Computed values

Q: What does r2SCAN+rVV10 give for GeP [R3m] (evaluated at temperature T = 300 K)?
A: The a-axis phonon thermal conductivity κph is 70 W m⁻¹ K⁻¹, the b-axis lattice thermal conductivity is 70 W m⁻¹ K⁻¹ and the c-axis lattice thermal conductivity is 3.6 W m⁻¹ K⁻¹.

Task: estimate the r2SCAN+rVV10 result for Na₂USe₃ [C2/m].
Answer: U 6d PDOS at EF (states/eV/U atom) 0.053, U 5f PDOS at EF (states/eV/U atom) 0.83 and Se 4p PDOS at EF (states/eV/Se atom) 0.042

Q: What does r2SCAN+rVV10 give for AuGaTe4 [C2/m]?
A: The plasma frequency is 4.84 eV, the square root of the mean-square Fermi velocity is 8.35 ×10⁵ m/s, the ρλ is 19.3 ×10⁻¹⁶ Ω m², the minimum plasma energy ħω_p is 2.26 eV, the plasma frequency along the direction where it is highest is 5.99 eV and the ρ0λ along the best axis is 13.5 ×10⁻¹⁶ Ω m².

Task: estimate the HSE06 result for Cs4Na3CaSbTe3 [P4/nmm].
Answer: theoretical E_gap 2.36 eV

Q: What does SG4 give for CsHgNO₃Cl₂ [P6₃/mmc] (remark: doubtful: it relaxed to a cell whose proportions differ from the given one's by over 8%)?
A: The electron effective mass m* is 1.02 m0.

Task: estimate the r2SCAN result for Sr8In2P [C2/m].
Answer: magnetisation μ0M 0.028 T and spin polarization at the Fermi level -27 %

Q: What does r2SCAN give for GdNiSi₂ [Cmcm]?
A: The interband ε2 at 3 eV is 13 and the interband ε2 at 5 eV is 9.6.

Task: estimate the r2SCAN result for Hf₃C₂O [C2/m].
Answer: average volume per atom 12.3 Å3/atom

Q: What does r2SCAN give for Mg₂CoB₆ [Pbam]?
A: The plasma frequency is 2.32 eV, the square root of the mean-square Fermi velocity is 3.13 ×10⁵ m/s, the ρλ is 32.6 ×10⁻¹⁶ Ω m², the minimum plasma energy ħω_p is 1.57 eV, the plasma frequency along the direction where it is highest is 3.22 eV and the ρ0λ along the best axis is 18.7 ×10⁻¹⁶ Ω m².

Q: What does r2SCAN with spin–orbit coupling give for mobile electrons in SbTe [P3̄m1] (remark: The undoped crystal's own electrons and holes change the coefficient by 10 μV/K or more up to 10¹⁹ per cm³ at 300 K, up to 10²⁰ at 600 K and up to 10²⁰ at 900 K, and the second set's often at heavier doping and lower temperature too. Those values, of which some even have their sign reversed, hang on the overlap, and on giving electrons and holes the same relaxation time. r2SCAN can close a real gap. HSE06 gives these bands no gap)?
A: The thermoelectric power at 600 K and a carrier density of 1e+18 cm⁻³ is 63 uV/K and the thermoelectric power at 600 K and a carrier density of 1e+21 cm⁻³ is -71 uV/K.

Q: What does r2SCAN with HSE06 band edges give for Al on Zn's site in Zn2SnSiN4 [Pmn21] (in equilibrium with the phases into which the crystal would decompose)?
A: The formation energy ΔEf with the Fermi level at the center of the bandgap is 0.12 eV.

Q: What does r2SCAN give for Y₂CS (011̄2) [R3̄m] (outermost layer Y, subsurface CS) (remark: The ionisation energy lies outside the usual range, so it may be wrong)?
A: The outward displacement of the outermost Y atoms relative to the slab centre is -0.31 Å.